Computed values

NiMnSb(111) (F4̄3m) on a strontium fluoride (111) (Fm3̄m) substrate by r²SCAN+rVV10 => shortest interatomic distance across the interface 2.07 Å, interface dipole 1.21 eV
SrAg₅(101̄0) (P6/mmm) on a SrZn₂P₂(0001) (P3̄m1) substrate by r²SCAN+rVV10 => shortest interatomic distance across the interface 2.52 Å, interface dipole -0.94 eV
barium indate (100) (Ima2) on a cadmium selenide (100) (F4̄3m) substrate by r²SCAN+rVV10 => shortest interatomic distance across the interface 2.07 Å
HfSiS(001) (P4/nmm) on an AlInN₂(100) (Pmc2₁) [wurtzite (11-20)] substrate by r²SCAN+rVV10 => shortest interatomic distance across the interface 2.81 Å, interface dipole -0.130 eV
niobium ditelluride (201̄) (C2/m) on a Sr₃SiO(100) (Pnma) substrate by r²SCAN+rVV10 => shortest interatomic distance across the interface 3.14 Å, interface dipole 2.80 eV
C2/c Cu6Sn5(100) on R-3c AlF3(10-14) by r²SCAN+rVV10 => shortest interatomic distance across the interface 2.31 Å, interface dipole -1.37 eV
tin(110) (I4₁/amd) on a zirconium disulfide (0001) (P3̄m1) substrate by r²SCAN+rVV10 => shortest interatomic distance across the interface 2.82 Å, interface dipole -0.86 eV
silver gallium sulfide (101) (I4̄2d) on a magnesium germanium phosphide (101) (I4̄2d) substrate, coincidence cell 2 by r²SCAN+rVV10 => shortest interatomic distance across the interface 2.10 Å